First-principles data

Compound  Theory  Remark  Result  observed
tetragonal CdGeAs2(110)/tetragonal ZnSnAs2(110)  r2SCAN+rVV10 with dielectric-dependent hybrid r2SCAN band edges  not checked against measurements  valence-band edge of CdGeAs2 above that of ZnSnAs2 -0.05 eV; conduction-band edge of CdGeAs2 above that of ZnSnAs2 -0.22 eV  -
tetragonal CuGaSe2(101)/cubic Si(111), coincidence cell 2  r2SCAN+rVV10 with HSE06 band edges  -  valence-band edge of CuGaSe2 above that of Si -0.443 eV; conduction-band edge of CuGaSe2 above that of Si -0.195 eV  -
Fd-3m Si(110) on P-3m1 Rb2PtC2(10-10)  r2SCAN+rVV10 with HSE06 band edges  -  valence-band edge of Si above that of Rb2PtC2 -0.53 eV; conduction-band edge of Si above that of Rb2PtC2 -0.90 eV  -
cubic NiO(100)/cubic BaZrO3(100)  r2SCAN+rVV10 with HSE06 band edges  -  valence-band edge of NiO above that of BaZrO3 1.15 eV; conduction-band edge of NiO above that of BaZrO3 1.10 eV  -
orthorhombic YCuS2(101)/cubic Si(100), coincidence cell 2  r2SCAN+rVV10 with HSE06 band edges  -  valence-band edge of YCuS2 above that of Si -1.24 eV; conduction-band edge of YCuS2 above that of Si 0.298 eV  -
cubic CrN(100)/cubic GeTe(100)  r2SCAN+rVV10 with HSE06 band edges  -  valence-band edge of CrN above that of GeTe -0.594 eV; conduction-band edge of CrN above that of GeTe 0.743 eV  -
orthorhombic RuP2(010)/rhombohedral AlF3(10-11)  r2SCAN+rVV10 with HSE06 band edges  -  valence-band edge of RuP2 above that of AlF3 5.75 eV; conduction-band edge of RuP2 above that of AlF3 -3.95 eV  -
trigonal Cs2PtC2(11-20)/SiO2(110) (I-42d)  r2SCAN+rVV10 with HSE06 band edges  -  valence-band edge of Cs2PtC2 above that of SiO2 5.65 eV; conduction-band edge of Cs2PtC2 above that of SiO2 -0.66 eV  -
trigonal MgCl2(0001)/cubic PbSe(100)  r2SCAN+rVV10 with HSE06 band edges  -  valence-band edge of MgCl2 above that of PbSe -4.55 eV; conduction-band edge of MgCl2 above that of PbSe 2.14 eV  -
tetragonal CdSnAs2(110)/tetragonal CuAlTe2(110)  r2SCAN+rVV10 with HSE06 band edges  not checked against measurements  valence-band edge of CdSnAs2 above that of CuAlTe2 0.21 eV; conduction-band edge of CdSnAs2 above that of CuAlTe2 -1.71 eV  -
cubic LiF(100)/rhombohedral NaScO2(10-14)  r2SCAN+rVV10 with HSE06 band edges  -  valence-band edge of LiF above that of NaScO2 -3.54 eV; conduction-band edge of LiF above that of NaScO2 2.52 eV  -
I-4 ZnGa2Se4(100) on P-4m2 AlInP2(001) [zincblende (100)]  r2SCAN+rVV10 with HSE06 band edges  -  valence-band edge of ZnGa2Se4 above that of AlInP2 -0.23 eV; conduction-band edge of ZnGa2Se4 above that of AlInP2 0.01 eV  -
cubic GaSb(100)/cubic InAs(100), coincidence cell 3  r2SCAN+rVV10 with HSE06 band edges  -  valence-band edge of GaSb above that of InAs 0.57 eV  the interface of GaSb with InAs: valence band offset = 0.52 eV (in size)
orthorhombic SnS(100)/cubic Ca3BiN(110)  r2SCAN+rVV10 with HSE06 band edges  -  valence-band edge of SnS above that of Ca3BiN -0.99 eV  -
R-3m GeSb2Te4(0001) on Cm ScAl3N4(010) [wurtzite (11-20)]  r2SCAN+rVV10 with HSE06 band edges  -  valence-band edge of GeSb2Te4 above that of ScAl3N4 1.40 eV  -
tetragonal Ba2PbO4(001)/cubic Ge(100)  r2SCAN+rVV10 with HSE06 band edges  -  valence-band edge of Ba2PbO4 above that of Ge -2.66 eV; conduction-band edge of Ba2PbO4 above that of Ge -0.925 eV  -